DFT results

Formula & Symmetry & Theory & Result \\
\hline
GaIn5P3Sb3 & No. 156 & PBEsol & unit cell volume (12 atoms) 347.0 Å³; volume per atom 28.92 Å³ \\
Zn3CrTe4 & I213 & r²SCAN & conventional cell volume 1860 Å³; number of formula units Z 8 \\
Zn2HgCd3Te5Se & No. 8 & r²SCAN & unit cell volume (24 atoms) 764.4 Å³; volume per atom 31.85 Å³ \\
HfCrAl6 intermetallic & No. 123 & r²SCAN & volume of the unit cell 126.9 Å³; number of formula units Z 1; volume per atom 15.86 Å³ \\
lithium uranium nitride (LiUN2) & No. 141 & r²SCAN & unit cell volume (16 atoms) 213.9 Å³; volume per atom 13.37 Å³ \\
Cd3ZnS2Se2 & No. 8 & HSE06 & volume of the conventional unit cell 411.1 Å³; number of formula units Z 2 \\
Mg6Ga2N & Fm-3m & PET-OMat-S (machine-learned potential) & unit-cell volume (36 atoms) 648.7 Å³ \\
Pt & Fm-3m & PBE & unit cell volume (4 atoms) 62.55 Å³ \\
Mn2IBrCl2 & No. 160 & r2SCAN+rVV10 & unit cell volume (hexagonal axes) 471.4 Å³; number of atoms in the cell 18 \\
orthorhombic ZnSiN2 & Pna21 & PET-MAD-S 1.6 (machine-learned potential) & cell volume V 164.5 Å³; number of formula units Z 4 \\
cesium copper tantalum selenide (Cs2CuTaSe4) & No. 13 & r2SCAN+rVV10 & volume of the unit cell (Z = 2) 526.1 Å³ \\
MnCo7 & P4/mmm & PBEsol & cell volume V 166.7 Å³; number of atoms in the cell 16 \\